optB88-vdW predicts that Td-tantalum iridium tetratelluride has a conventional cell volume (Z = 4) of 653.0 Å³.

DFT (LDA) predicts that orthorhombic MgZr2O5 (Cmcm, #63) has a unit-cell volume (Z = 4) of 420.2 Å³ and a volume per atom of 13.13 Å³.

DFT-r2SCAN gives tetragonal KCdP (P4/nmm, #129) a cell volume (Z = 2) of 154.8 Å³ and a volume per atom of 25.80 Å³.

r2SCAN+rVV10 gives inverse perovskite Nd3PbN a volume of the conventional unit cell (5 atoms) of 125.0 Å³.